First-principles data

At the the Wannier-Mott model (on r2SCAN's masses and permittivity) level, BaCaSi [Pnma] (remark: by the Wannier-Mott model) shows a calculated exciton binding energy included in the optical gap of 0.01 eV.